{"formula": "Ca1 Cu3 Zn2", "sg": "No. 65", "xc": "PW91", "cell volume V (Z = 2) [Å³]": 194.2, "volume per atom [Å³]": 16.18}
{"formula": "Fr2 H5 N1", "sg": "No. 8", "xc": "r2SCAN", "unit cell volume (Z = 2) [Å³]": 352.0, "volume per atom [Å³]": 22.00}